DFT (r2SCAN) predicts that LiBrF4 in P-1, No. 2 has a total spin moment per formula unit of 0.00 μB.
r2SCAN+rVV10 predicts that Cs2AgSb in Cmcm has a total magnetic moment of 0.00 μB per formula unit.
DFT-PBEsol predicts that La2MnFeSi2 (lanthanum manganese iron silicide) in P-4m2, No. 115 has a net moment of 1.97 μB/formula unit.
DFT-PBE gives ScCoGe2 (scandium cobalt germanide) in Immm, No. 71 a magnetic moment of 0.00 μB per formula unit.
r2SCAN+rVV10 gives TiSn6O8 in I-4 a magnetic moment of 0.00 μB per formula unit.
DFT (r2SCAN) predicts that NaCl-type MgPo has a net moment per formula unit of 0.00 μB.
DFT-PBE gives Os2BeSi (osmium beryllium silicide) in Fm-3m, No. 225 a total spin moment of 0.00 μB per formula unit.
DFT (r2SCAN) predicts that CuMnGaSe3 (copper manganese gallium selenide) in Cm, No. 8 has a total magnetic moment of 0.00 μB/formula unit.
DFT-PBEsol gives Zr5TiO2 (zirconium titanium oxide) in P222_1, No. 17 a magnetic moment of 0.00 μB/formula unit.
r2SCAN+rVV10 predicts that AgSnTe2 (silver tin telluride) in Pmmn, No. 59 has a M_tot of 0.00 μB per formula unit.
DFT (r2SCAN) predicts that Pb3TiO6 (lead titanium oxide) in P4bm, No. 100 has a net moment per formula unit of 0.00 μB.
PBEsol+U gives K2CoF4 (potassium cobalt fluoride) in Fmmm, No. 69 a net magnetic moment of 0.00 μB/formula unit.